Calculated properties

Task: estimate the PET-MAD-S 1.6 (machine-learned potential) result for GaAlP2 (Cm).
Answer: unit cell volume 490.5 Å³ and number of atoms in the cell 24

Task: estimate the PET-MAD-S 1.6 (machine-learned potential) result for tetragonal AgKBr2 (P4/mmm).
Answer: unit cell volume (Z = 3) 320.4 Å³

Q: What does MACE-MPA-0 (machine-learned potential) give for Mn2SSe (I41/amd) (remark: not the ground state)?
A: The unit cell volume is 298.5 Å³ and the number of formula units Z is 4.

Task: estimate the BEEF-vdW result for trigonal Co2Al2Ge (P-3m1).
Answer: unit cell volume 68.37 Å³ and number of atoms in the cell 5

Q: What does PET-OMat-S (machine-learned potential) give for NbWMo (Cmcm)?
A: The unit cell volume (12 atoms) is 200.2 Å³.

Q: What does HSE06 give for rhombohedral La3ScO6 (R-3)?
A: The unit cell volume (hexagonal axes) is 984.6 Å³, the number of formula units Z is 6 and the volume per atom is 16.41 Å³.

Task: estimate the PET-MAD-S 1.6 (machine-learned potential) result for B2 IrGa.
Answer: unit cell volume (2 atoms) 27.63 Å³

Task: estimate the PBE result for trigonal Nb4Ru2CN (P-3m1).
Answer: unit cell volume 111.3 Å³ and number of atoms in the cell 8

Q: What does rVV10 give for RhPoBr (C2/m)?
A: The unit cell volume is 320.0 Å³ and the number of formula units Z is 4.

Q: What does r2SCAN+D3(BJ) give for In2BAsSb2 (P3m1)?
A: The unit cell volume is 159.6 Å³, the number of atoms in the cell is 6 and the volume per atom is 26.60 Å³.

Task: estimate the r2SCAN result for orthorhombic bismuth metasilicate (Bi2SiO5) (Cmc2_1).
Answer: unit cell volume 447.0 Å³ and number of formula units Z 4

Q: What does r2SCAN give for monoclinic cerium vanadate (CeVO4) (P2/c)?
A: The unit cell volume (Z = 2) is 143.6 Å³.

Task: estimate the r2SCAN result for orthorhombic Ag5Al3 (Fmm2).
Answer: unit cell volume (Z = 4) 529.3 Å³

Q: What does SevenNet-l3i5 (machine-learned potential) give for hexagonal YGaTl (P-62m)?
A: The unit cell volume is 217.3 Å³ and the number of atoms in the cell is 9.

Q: What does SevenNet-0+D3(BJ) (machine-learned potential) give for trigonal ordered Ge0.25Si0.75O2 (P321)?
A: The unit cell volume (24 atoms) is 389.0 Å³.

Task: estimate the r2SCAN result for PbTc2O6 (P4/mmm).
Answer: unit cell volume 115.1 Å³ and number of atoms in the cell 9

Task: estimate the SevenNet-l3i5 (machine-learned potential) result for GaAlO3 (R3c).
Answer: unit cell volume (hexagonal axes) 281.3 Å³ and number of formula units Z 6

Task: estimate the HSE06 result for InGaP2 (P3m1).
Answer: unit cell volume (12 atoms) 274.5 Å³

Task: estimate the MACE-MPA-0 (machine-learned potential) result for monoclinic Mg2ZrS4 (C2/m).
Answer: unit cell volume 328.9 Å³ and number of atoms in the cell 14

Task: estimate the r2SCAN result for rhombohedral Na3AgTe2 (R-3c).
Answer: unit cell volume (hexagonal axes, 36 atoms) 1134 Å³

Task: estimate the r2SCAN result for hexagonal Hf3IrAu2Al3 (P-62m).
Answer: unit cell volume 159.0 Å³, number of formula units Z 1 and volume per atom 17.67 Å³

Task: estimate the r2SCAN result for ZnGaON (R3m).
Answer: unit cell volume (hexagonal axes, 12 atoms) 138.6 Å³

Q: What does r2SCAN give for TiCo3 (R-3m)?
A: The unit cell volume (hexagonal axes) is 418.3 Å³ and the number of atoms in the cell is 36.

Task: estimate the HISS result for Al2In2AsBi3 (Pmm2).
Answer: unit cell volume (8 atoms) 254.7 Å³